DFT results

Formula & Symmetry & Theory & Energy above hull [meV/atom] & Cohesive energy [eV/atom] & Density [g/cm³] \\
\hline
Ge1 Na2 Rb2 S4 & C2/c & r2SCAN+rVV10 & 0.0 & 3.45 & 2.82 \\